First-principles data

1. Ga2Al6N7P in P3m1, neutral vacant Al site (site 5 of 6), 48-site supercell: DFT-PBEsol density of states within about 0.4 eV of the Fermi level 0.072 states/eV per atom
2. Au12CuIn3 in Amm2, neutral interstitial N atom, 32-site supercell: DFT-PBEsol density of states within about 0.4 eV of the Fermi level 0.304 states/eV per atom
3. TlAuSe in C2/m: DFT (r2SCAN) (remark: doubtful: the average over energy may be far from the value at the Fermi level itself, and can even change the other way) density of states within about 0.4 eV of the Fermi level 0.084 states/eV per atom
4. Pd2Pt3Ag4 in Fmm2: DFT-PBEsol density of states within about 0.4 eV of the Fermi level 0.775 states/eV per atom, shear modulus (Hill average) 58.20 GPa, Young's modulus (Hill average) 158.1 GPa, highest zone-centre vibration of the computed cell 188.5 cm⁻¹, energy of mixing from Pd5Ag4 and Pt5Ag4 in the I4/mmm structure 3.398 meV/atom, Poisson's ratio (Hill average) 0.358
5. Hf2PdZnGe2 in Pmc21: r2SCAN+SOC density of states within about 0.4 eV of the Fermi level 0.490 states/eV per atom
6. Cu3AsSe2S2 in Cmm2: r2SCAN+D4 density of states within about 0.4 eV of the Fermi level 0.388 states/eV per atom, energy of mixing from Cu3AsS4 and Cu3AsSe4 in the P-43m structure 6.494 meV/atom
7. GeSi4C2 in R3m, +0.5% equibiaxial strain in (0001): hybrid DFT (HSE06) density of states within about 0.4 eV of the Fermi level 0.123 states/eV per atom, energy relative to the unstrained cell 0.460 meV/atom, mean in-plane stress, positive in tension 1.016 GPa
8. WTiSn2S8 in C2/m: DFT (LDA) density of states within about 0.4 eV of the Fermi level 0.434 states/eV per atom
9. Zr2Ti2Si3GeTe4 in Fmm2: DFT (r2SCAN) (remark: doubtful) density of states within about 0.4 eV of the Fermi level 0.214 states/eV per atom
10. Mg5Pt6Al in Immm, Fe at the Pt position (13-fold site), 1 out of 12: DFT-PBEsol density of states within about 0.4 eV of the Fermi level 0.327 states/eV per atom, spin polarisation near the Fermi level -27.58 %, net spin moment of the cell 2.101 μB, largest spin moment on one atom 2.381 μB
11. Y6Si2SbTe3 in P-1: BEEF-vdW density of states within about 0.4 eV of the Fermi level 0.255 states/eV per atom
12. CuNiBi2In8 in I4/mmm: optPBE-vdW density of states within about 0.4 eV of the Fermi level 0.480 states/eV per atom, energy of mixing from NiBiIn4 and CuBiIn4 in the P4/mmm structure 1.979 meV/atom
13. ZrRuCoGa in F-43m: WC density of states within about 0.4 eV of the Fermi level 0.286 states/eV per atom
14. LaNi2In in Pmma, Mg at the In position, 1 out of 8: AM05 density of states within about 0.4 eV of the Fermi level 0.693 states/eV per atom
15. Sc4HfZrN4 in C2/m: DFT (LDA) density of states within about 0.4 eV of the Fermi level 0.488 states/eV per atom
16. Hf4CoP in P4/mcc, -0.75% uniaxial strain parallel to [001]: DFT (r2SCAN) density of states within about 0.4 eV of the Fermi level 0.842 states/eV per atom, uniaxial stress, positive in tension -1.472 GPa
17. Sn6CGe5 in P1, Bi at the Sn position (site 6 of 6), 1 out of 12: HISS density of states within about 0.4 eV of the Fermi level 0.158 states/eV per atom
18. Ta2Pd2GeSi in Pmc21: vdW-DF3-opt1 density of states within about 0.4 eV of the Fermi level 0.529 states/eV per atom
19. IrCu7 in Fm-3m, neutral Cu-on-Ir antisite defect, 32-site supercell: DFT (r2SCAN) density of states within about 0.4 eV of the Fermi level 0.406 states/eV per atom
20. CaYPd5Si2 in P4/mmm: r2SCAN+SOC density of states within about 0.4 eV of the Fermi level 0.445 states/eV per atom
21. RhPd4Zn5 in P4/mmm, Ga at the Zn position (site 1 of 3), 1 out of 20: HSE12s density of states within about 0.4 eV of the Fermi level 0.214 states/eV per atom
22. Ti2Si2MoC5 in R3m: HSE12 density of states within about 0.4 eV of the Fermi level 0.223 states/eV per atom
23. Eu2BiSb2 in Immm: DFT (r2SCAN) density of states within about 0.4 eV of the Fermi level 2.373 states/eV per atom, spin polarisation near the Fermi level 86.32 %, largest spin moment on one atom 6.471 μB
24. Ti3Nb3C2N4 in Pm: DFT (r2SCAN) density of states within about 0.4 eV of the Fermi level 0.378 states/eV per atom
25. La3Pd5Si in C2/m: rVV10 density of states within about 0.4 eV of the Fermi level 0.532 states/eV per atom
26. SrCaPd4In2 in P-6m2, neutral Sr vacancy, 32-atom cell: hybrid DFT (HSE06) density of states within about 0.4 eV of the Fermi level 0.390 states/eV per atom
27. Zr4CuGa in I422, neutral Ga-on-Zr antisite defect, 24-site supercell: r2SCAN+SOC density of states within about 0.4 eV of the Fermi level 0.904 states/eV per atom
28. Bi2Te3-type indium(III) telluride: r2SCAN+rVV10 density of states within about 0.4 eV of the Fermi level 0.293 states/eV per atom
29. RuPt4NiGe4 in Amm2, neutral interstitial C atom, 30-site supercell: vdW-DF2 density of states within about 0.4 eV of the Fermi level 0.461 states/eV per atom
30. La5YAu4Ga2 in I4mm: DFT-PBEsol (remark: doubtful: the average over energy may be far from the value at the Fermi level itself, and can even change the other way) density of states within about 0.4 eV of the Fermi level 0.829 states/eV per atom
31. face-centered tetragonal indium: hybrid DFT (HSE06) density of states within about 0.4 eV of the Fermi level 0.435 states/eV per atom
32. Zr4NO in I41md, -3% uniaxial strain parallel to [001]: DFT (LDA) (remark: doubtful: the average over energy may be far from the value at the Fermi level itself, and can even change the other way) density of states within about 0.4 eV of the Fermi level 0.521 states/eV per atom